Calculated properties

According to SOGGA11, GaTl₃Sr₂P₄ in Cm, monoclinic has a cell volume (20 atoms) of 544.2 Å³ and a volume per atom of 27.21 Å³. According to r2SCAN meta-GGA, Er16Ru3Rh3Pt42 in R3m has a cell volume (hexagonal axes) of 3210 Å³ and a number of formula units Z of 3. According to r2SCAN meta-GGA, Pb2ZrSnO6 in Fm-3m has a cell volume (40 atoms) of 559.2 Å³ and a volume per atom of 13.98 Å³. According to DFT (PBEsol), BiNaTe₂ in R-3m, rhombohedral has a cell volume (hexagonal axes, Z = 3) of 384.6 Å³ and a volume per atom of 32.05 Å³. According to r²SCAN+rVV10+SOC, Sr₄Cl₃FAt₄ in I-42m, tetragonal has a cell volume (Z = 2) of 757.8 Å³. At the PET-OMAD-S (machine-learned potential) level, La₂S₃ in R-3c, rhombohedral shows a cell volume (hexagonal axes) of 865.1 Å³, a number of atoms in the cell of 30 and a volume per atom of 28.84 Å³. According to r²SCAN+rVV10, Gd2Mg3Au5 in R-3m has a cell volume (hexagonal axes) of 605.1 Å³ and a number of atoms in the cell of 30. At the r²SCAN+rVV10 level, Mg4TcIn8Sn3As16 in I-4m2 shows a cell volume of 1748 Å³, a number of atoms in the cell of 64 and a volume per atom of 27.31 Å³. According to MACE-MPA-0 (machine-learned potential), GaSc₂Y₃N₆ in C2/m, monoclinic has a cell volume of 311.2 Å³ and a number of atoms in the cell of 24. At the DFT (PBEsol) level, Al2NP in R3m shows a cell volume (hexagonal axes, Z = 3) of 179.3 Å³ and a volume per atom of 14.94 Å³. At the vdW-DF-cx level, HgPdZrMg in F-43m, cubic shows a cell volume of 294.5 Å³ and a number of atoms in the cell of 16. According to EAM (force field), Al₄CuAg in P3m1, trigonal has a cell volume of 95.82 Å³ and a number of formula units Z of 1. According to r²SCAN+U, PdCoRb₂O₄ in Amm2, orthorhombic has a cell volume (16 atoms) of 327.8 Å³. According to DFT (PBEsol), Au₃AgLaLi₃ in Cm, monoclinic has a cell volume of 294.1 Å³ and a number of formula units Z of 2. At the DFT (PBEsol) level, MnZnBaO₄ in Fmm2, orthorhombic (remark: doubtful: it relaxed to a cell whose proportions differ from the given one's by over 8%) shows a cell volume (Z = 4) of 368.9 Å³. According to SOGGA, Sc2SbBi in R-3m has a cell volume (hexagonal axes, Z = 3) of 300.9 Å³ and a volume per atom of 25.08 Å³. At the Stillinger-Weber (force field) level, Zn₄Cd₂S₂Te₃Se in Cm, monoclinic shows a cell volume of 629.8 Å³, a number of formula units Z of 2 and a volume per atom of 26.24 Å³. According to r2SCAN meta-GGA, ZnPd₆Sc₅ in Immm, orthorhombic has a cell volume (24 atoms) of 412.8 Å³. At the DFT-LDA level, Nb₂Li₂Se₃Te in P3m1, trigonal shows a cell volume of 145.3 Å³ and a number of formula units Z of 1. According to r2SCAN meta-GGA, Ni7Pt4Ge in Cm has a cell volume (Z = 2) of 302.2 Å³ and a volume per atom of 12.59 Å³. According to PET-OMat-S (machine-learned potential), In₂Ga₂PAs₃ in Cm, monoclinic has a cell volume (16 atoms) of 415.5 Å³. At the HSE06 hybrid DFT level, rock-salt SnP in Fm-3m, cubic shows a cell volume (Z = 4) of 169.2 Å³. At the DFT (PBEsol) level, Sn₂In₂Cu in C2/c, monoclinic shows a cell volume of 455.9 Å³ and a number of formula units Z of 4. According to r²SCAN+rVV10, HfRb₂OF₄ in C2/m, monoclinic has a cell volume of 551.0 Å³, a number of formula units Z of 4 and a volume per atom of 17.22 Å³. At the WC level, Cr3Si-type V₃As shows a cell volume of 103.3 Å³, a number of formula units Z of 2 and a volume per atom of 12.92 Å³. At the r²SCAN+rVV10 level, SnAgCu in P4/nmm, tetragonal shows a cell volume of 115.9 Å³ and a number of formula units Z of 2. According to DFT (PBEsol), InCu₄Pd in F-43m, cubic has a cell volume of 321.6 Å³ and a number of formula units Z of 4. According to r2SCAN meta-GGA, ReB2-type RuB2 in P63/mmc has a cell volume of 53.32 Å³, a number of atoms in the cell of 6 and a volume per atom of 8.887 Å³. At the DFT (PBEsol) level, Sb₃Se₄ in P6₃/m, hexagonal shows a cell volume (Z = 2) of 374.9 Å³ and a volume per atom of 26.78 Å³. At the r²SCAN+U level, VNiO₃ in Cc, monoclinic shows a cell volume (20 atoms) of 197.2 Å³. At the r2SCAN meta-GGA level, Cd₃HgK₂Te₅ in P-1, triclinic shows a cell volume (22 atoms) of 824.6 Å³. According to r2SCAN meta-GGA, GaFeMnV in F-43m, cubic (remark: doubtful) has a cell volume (Z = 4) of 212.8 Å³.